1. NbZrSi in P4/nmm, #129: r2SCAN unit-cell volume 109.0 Å³, number of formula units Z 2